[r²SCAN+rVV10] C5H5N2NaO4 in #2: intralayer electron effective mass = 5.6 m0, density-of-states mass of conduction electrons = 8.8 m0, effective density of states in the conduction band at 300 K = 6.6e+20 cm^-3, spacing of the two lowest CBs = 0.02 eV, hole effective mass = 4.7 m0, in-plane effective mass of holes = 4.7 m0
[r²SCAN+U+rVV10] V2O2IBr in Pmm2: intralayer electron effective mass = 2.2 m0, density-of-states mass of conduction electrons = 4.7 m0, effective density of states in the conduction band at 300 K = 2.6e+20 cm^-3, energy separation to the next conduction band of the same spin = 0.11 eV, hole effective mass = 0.77 m0, in-plane effective mass of holes = 0.51 m0
[r²SCAN+rVV10] C13H14Cl2N2Pb in #11: intralayer electron effective mass = 1.9 m0, density-of-states mass of conduction electrons = 2.0 m0, effective density of states in the conduction band at 300 K = 7.3e+19 cm^-3, spacing of the two lowest CBs = 0.02 eV, hole effective mass = 5.0 m0, in-plane effective mass of holes = 3.8 m0
[r²SCAN+rVV10] C6H8CdN10O4 in C2/c: intralayer electron effective mass = 23 m0, density-of-states mass of conduction electrons = 16 m0, effective density of states in the conduction band at 300 K = 1.6e+21 cm^-3, spacing of the two lowest CBs = 0.00 eV, hole effective mass = 12 m0, in-plane effective mass of holes = 8.4 m0
[r²SCAN+rVV10] AcI2Br in Cmcm: intralayer electron effective mass = 1.0 m0, density-of-states mass of conduction electrons = 0.98 m0, effective density of states in the conduction band at 300 K = 2.4e+19 cm^-3, spacing of the two lowest CBs = 0.21 eV, hole effective mass = 0.95 m0, in-plane effective mass of holes = 0.69 m0
[r²SCAN+rVV10] RbMo2O2F9 in P2/c: intralayer electron effective mass = 18 m0, density-of-states mass of conduction electrons = 17 m0, effective density of states in the conduction band at 300 K = 1.8e+21 cm^-3, spacing of the two lowest CBs = 0.00 eV, hole effective mass = 24 m0, in-plane effective mass of holes = 33 m0
[r²SCAN+rVV10] SrSb2F12 in P-1: intralayer electron effective mass = 0.78 m0, density-of-states mass of conduction electrons = 0.76 m0, effective density of states in the conduction band at 300 K = 1.6e+19 cm^-3, spacing of the two lowest CBs = 0.97 eV, hole effective mass = 19 m0, in-plane effective mass of holes = 14 m0
[r²SCAN+rVV10] ZnMnIn4S8 in #8: intralayer electron effective mass = 0.22 m0, density-of-states mass of conduction electrons = 0.21 m0, effective density of states in the conduction band at 300 K = 2.5e+18 cm^-3, energy separation to the next conduction band of the same spin = 0.75 eV, hole effective mass = 2.1 m0, in-plane effective mass of holes = 1.4 m0
[r²SCAN+rVV10] BaGa2HfCl8 in #10: intralayer electron effective mass = 1.9 m0, density-of-states mass of conduction electrons = 2.2 m0, effective density of states in the conduction band at 300 K = 8.2e+19 cm^-3, spacing of the two lowest CBs = 0.06 eV, hole effective mass = 1.2 m0, in-plane effective mass of holes = 0.97 m0
[r²SCAN+rVV10] RhTeI in #11: intralayer electron effective mass = 0.35 m0, density-of-states mass of conduction electrons = 0.73 m0, effective density of states in the conduction band at 300 K = 1.6e+19 cm^-3, spacing of the two lowest CBs = 0.43 eV, hole effective mass = 1.0 m0, in-plane effective mass of holes = 0.87 m0
[r²SCAN+rVV10] Re2Sb4O13 in #2: intralayer electron effective mass = 3.1 m0, density-of-states mass of conduction electrons = 5.3 m0, effective density of states in the conduction band at 300 K = 3.1e+20 cm^-3, spacing of the two lowest CBs = 0.01 eV, hole effective mass = 2.5 m0, in-plane effective mass of holes = 4.0 m0
[r²SCAN+rVV10] LiBH4·H2O in #14: intralayer electron effective mass = 0.66 m0, density-of-states mass of conduction electrons = 0.65 m0, effective density of states in the conduction band at 300 K = 1.3e+19 cm^-3, spacing of the two lowest CBs = 0.47 eV, hole effective mass = 9.0 m0, in-plane effective mass of holes = 12 m0